Calculated properties

According to DFT (PBEsol), tetragonal yttrium oxyfluoride has a volume of the unit cell (Z = 2) of 78.73 Å³.
According to DFT (PBEsol), V4SiSb2 (space group I4/mcm) has a volume of the unit cell of 439.0 Å³, a number of atoms in the cell of 28 and a volume per atom of 15.68 Å³.
According to r²SCAN+U, ilmenite-type MnSnO3 (space group R-3) has a volume of the unit cell (hexagonal axes, Z = 6) of 363.0 Å³ and a volume per atom of 12.10 Å³.
According to DFT (PBEsol), InGaB2Sb4 (space group Amm2) has a volume of the unit cell (16 atoms) of 385.6 Å³.
At the hybrid DFT (HSE06) level, IrCuAl2 (space group Cmme) shows a volume of the unit cell of 212.9 Å³, a number of atoms in the cell of 16 and a volume per atom of 13.31 Å³.
According to DFT (r2SCAN), NaTl (space group Fd-3m) has a volume of the unit cell (Z = 8) of 417.6 Å³.
According to r²SCAN+D4+SOC, Sr2SbBr (space group I41/amd) has a volume of the unit cell (16 atoms) of 576.6 Å³.
According to DFT (r2SCAN), CaLaC4 (space group C2/m) has a volume of the unit cell of 197.8 Å³ and a number of atoms in the cell of 12.